Computed values

## HfOsGe (P-62m, No. 189)
r2SCAN meta-GGA results
field gradient Vzz (Hf): -9.00 ×10²¹ V/m²
quadrupole coupling size (Hf): 733 MHz
highest NQR line (Hf): 156 MHz

## K3NaOs2O8 (P-3m1, No. 164)
r2SCAN meta-GGA results
field gradient Vzz (Na): -0.60 ×10²¹ V/m²
field gradient's asymmetry (Na): 0.00
quadrupole coupling size (Na): 1.51 MHz
highest NQR line (Na): 0.753 MHz

## C6H13Cl2NO (P-1, No. 2)
r2SCAN+rVV10 results
field gradient Vzz (O): -18.9 ×10²¹ V/m²
field gradient's asymmetry (O): 0.86
quadrupole coupling size (O): 11.7 MHz
highest NQR line (O): 3.16 MHz
field gradient Vzz (N): -2.95 ×10²¹ V/m²
field gradient's asymmetry (N): 0.20

## Sc2Pt2Zn3 (C2/m, No. 12)
r2SCAN meta-GGA results
field gradient Vzz (Sc): -2.49 ×10²¹ V/m²
field gradient's asymmetry (Sc): 0.30
quadrupole coupling size (Sc): 13.3 MHz
highest NQR line (Sc): 2.82 MHz

## Ni5Ir4Ga4 (I4/m)
r2SCAN meta-GGA results
field gradient Vzz (Ga): -4.80 ×10²¹ V/m²
field gradient's asymmetry (Ga): 0.69
quadrupole coupling size (Ga): 19.9 MHz
highest NQR line (Ga): 10.7 MHz

## BiMgO2F (P4mm, No. 99)
r2SCAN meta-GGA results
field gradient Vzz (Bi): -32.4 ×10²¹ V/m²
field gradient's asymmetry (Bi): 0.00
quadrupole coupling size (Bi): 331 MHz
highest NQR line (Bi): 55.1 MHz
field gradient Vzz (Mg): 0.95 ×10²¹ V/m²
field gradient's asymmetry (Mg): 0.00

## TlPbTeI (R3m, No. 160)
r2SCAN+rVV10 results
field gradient Vzz (I): 8.30 ×10²¹ V/m²
field gradient's asymmetry (I): 0.00
quadrupole coupling size (I): 138 MHz
highest NQR line (I): 41.4 MHz

## Ba2Ir3 (Cmce, No. 64)
r2SCAN meta-GGA results
field gradient Vzz (Ba): -13.7 ×10²¹ V/m²
field gradient's asymmetry (Ba): 0.35
quadrupole coupling size (Ba): 78.2 MHz
highest NQR line (Ba): 39.9 MHz